First-principles data

Q: What does PET-OMat-S (machine-learned potential) give for tetragonal FeMnSb in P4/nmm, No. 129?
A: The cell volume (6 atoms) is 97.10 Å³ and the volume per atom is 16.18 Å³.

Task: estimate the DFT-LDA result for α-Sn in Fd-3m.
Answer: cell volume (8 atoms) 263.8 Å³ and volume per atom 32.97 Å³

Q: What does HSE06 hybrid DFT give for CsBiO2 in C2/c?
A: The cell volume (16 atoms) is 404.8 Å³.

Task: estimate the LAK result for trigonal Pd$_2$TaP$_2$ in P$\bar{3}$m1, No. 164.
Answer: cell volume (5 atoms) 81.67 Å³ and volume per atom 16.33 Å³

Task: estimate the r2SCAN+rVV10 result for monoclinic Mo$_2$SnSe$_4$Te$_2$ in Cm, No. 8.
Answer: cell volume 438.6 Å³, number of formula units Z 2 and volume per atom 24.37 Å³

Q: What does DFT (PBEsol) give for AlSe in I4/mmm?
A: The cell volume (Z = 4) is 157.6 Å³.

Q: What does DFT (PBE) give for orthorhombic NdOCl (neodymium oxychloride) in Cmme, No. 67?
A: The cell volume is 223.5 Å³, the number of atoms in the cell is 12 and the volume per atom is 18.63 Å³.

Q: What does DFT (PBE) give for orthorhombic PbTiSr$_2$O$_6$ in Amm2, No. 38?
A: The cell volume (Z = 2) is 289.3 Å³.

Task: estimate the PET-OMAD-S (machine-learned potential) result for cubic Laves phase W$_2$Zr.
Answer: cell volume (Z = 8) 435.8 Å³ and volume per atom 18.16 Å³

Q: What does r2SCAN+U give for NaLiUCl6 in P-31c?
A: The cell volume (Z = 2) is 473.9 Å³ and the volume per atom is 26.33 Å³.

Q: What does r2SCAN meta-GGA give for hexagonal Mn$_2$CSb in P6$_3$/mmc, No. 194?
A: The cell volume (8 atoms) is 109.6 Å³ and the volume per atom is 13.70 Å³.

Q: What does r2SCAN+rVV10 give for monoclinic AlMnAgTe$_3$ in Cm, No. 8 (remark: not the ground state)?
A: The cell volume (Z = 2) is 367.5 Å³.

Task: estimate the r2SCAN meta-GGA result for tetragonal Be$_7$C$_2$N$_2$ in I4/mmm, No. 139.
Answer: cell volume 169.2 Å³ and number of formula units Z 2

Q: What does PET-OMat-S (machine-learned potential) give for orthorhombic Ga$_5$PAs$_2$Sb$_2$ in Imm2, No. 44?
A: The cell volume is 510.3 Å³, the number of formula units Z is 2 and the volume per atom is 25.51 Å³.

Task: estimate the r2SCAN meta-GGA result for tetragonal Al$_3$GaIr$_4$ in P4/mmm, No. 123.
Answer: cell volume 108.1 Å³, number of atoms in the cell 8 and volume per atom 13.51 Å³

Q: What does r2SCAN meta-GGA give for tetragonal NiPdHf in I4mm, No. 107?
A: The cell volume (Z = 2) is 92.33 Å³.